Calculated properties

Calculations on CaNb2F11 (Ibam) with r2SCAN yield a degree of spin polarization of the current of 100 %.
With r²SCAN+U, we obtain for AgNiPdF6 (P42nm) a degree of spin polarization of the current of -100 %.
Calculations on CsV2Br6 (C2/m) with r²SCAN+U+rVV10 yield a degree of spin polarization of the current of 100 %.
With r²SCAN+rVV10, we obtain for CsCeBeSe4 (P21/m) a degree of spin polarization of the current of -46 %.